Simulation summary

At the DFT-r2SCAN level, Ni₂CoS₃ [P3m1, #156] shows a mean Bader basin volume (Ni) of 12.0 Å³, a mean Bader basin volume (Co) of 12.1 Å³ and a mean Bader basin volume (S) of 20.8 Å³.
At the DFT-r2SCAN level, Mg2B2O5 [P21/c] shows a mean Bader basin volume (Mg) of 4.7 Å³, a mean Bader basin volume (B) of 1.4 Å³ and a mean Bader basin volume (O) of 14.6 Å³.
According to r2SCAN+rVV10, RbGdHgS₃ [Cmcm, #63] has a mean Bader charge (Rb) of 0.84 e, a mean Bader charge (Gd) of 1.94 e, a mean Bader charge (Hg) of 0.37 e and a mean Bader charge (S) of -1.05 e.
At the DFT-r2SCAN level, ZrAuAl [P63mc] shows a bulk modulus of 126 GPa.
According to DFT-r2SCAN, YCu₂ScO₄ [P3̄m1, #164] has a hole mass (in the ab plane) of 2.4 m_e and a hole mass (along c) of 19 m_e.
According to DFT-r2SCAN, NbMn₂ [P6₃/mmc, #194] has a net moment of 0.0 μB/atom.
At the DFT-r2SCAN level, CsAgRu₂O₈ [R3̄, #148] shows a field gradient Vzz (Ru) of 4.02 ×10²¹ V/m², a field gradient's asymmetry (Ru) of 0.00, a quadrupole coupling size (Ru) of 44.8 MHz and a highest NQR line (Ru) of 13.4 MHz.
At the r2SCAN shifted to the HSE06 gap level, Cu₂MgRh₄S₈ [R3̄m, #166] shows a computed onset above band gap of 0.37 eV, an onset of direct absorption at 10 per μm of 1.70 eV, a direct absorption at 589 nm of 25 per μm and an efficiency of an ideal solar cell 0.5 μm thick by direct absorption of 22.8 %.
According to DFT-r2SCAN, BaCuTe2O7 [Ama2] has a compliances at 0 K (S11) of 4.87 1/TPa, a compliances at 0 K (S22) of 12.5 1/TPa, a compliances at 0 K (S33) of 4.26 1/TPa, a compliances at 0 K (S12) of -2.67 1/TPa, a compliances at 0 K (S13) of -0.86 1/TPa and a compliances at 0 K (S23) of -0.81 1/TPa.
According to r2SCAN+rVV10 with HSE06 band edges, I41/amd ZrSiO4(100) on I41/a NbO2(100) has a valence offset (film less substrate) of -3.59 eV and a conduction offset (film less substrate) of 1.38 eV.
At the r2SCAN+rVV10 level, the WN(101̄0)/AuI(001) interface shows a shortest distance across of 3.32 Å and an interface dipole of 0.104 eV.
At the DFT-r2SCAN level, RhZn₃ [Pm3̄m, #221] shows a nearest neighbours (Rh–Zn) of 2.67 Å.
At the BEEF-vdW level, CdAlPSe [R3m, #160] shows a mean electron mass of 0.13 m_e.
According to SevenNet-0 (machine-learned potential), MnPt₅ [Cmmm, #65] has a lowest optical phonon at the zone centre (negative if imaginary) of 48.66 cm⁻¹.
According to DFT-HSE06, Ca2La2Mn2O9 [P321] has a computed least direct gap of 4.19 eV and a density of 5.24 g/cm³.
According to DFT-r2SCAN, Zr₃₆H [P3m1, #156] (spin-restricted) has a density of 6.42 g/cm³, a cohesive energy of 5.60 eV/atom and a states at Fermi level of 0.787 per eV per atom.